Calculated properties

## Mg3Ag2Te4 in P-43m
GGA-PBEsol results
cell volume: 271.9 Å³
number of formula units Z: 1

## MgY2Al in Fm-3m, #225
SG4 results
cell volume: 388.4 Å³
number of formula units Z: 4

## TiTaNb2Ru8 in R3m, #160
GGA-PBEsol results
cell volume (hexagonal axes, Z = 3): 542.2 Å³
volume per atom: 15.06 Å³

## AsS2 in P42nm, #102
rev-vdW-DF2 results
cell volume: 658.1 Å³
number of atoms in the cell: 24
volume per atom: 27.42 Å³

## Sr2Ga3 in Cmcm
r²SCAN results
cell volume (Z = 4): 556.8 Å³
volume per atom: 27.84 Å³

## MgSn2 in R-3m, #166
PET-OMAD-S (machine-learned potential) results
cell volume (hexagonal axes, 9 atoms): 242.5 Å³
volume per atom: 26.94 Å³

## Rb3As9P2 in Pbcn, #60
r²SCAN+rVV10 results
cell volume (56 atoms): 1771 Å³

## indium monotelluride (InTe) in Pnnm, #58
GGA-PBEsol results
cell volume: 239.9 Å³
number of atoms in the cell: 8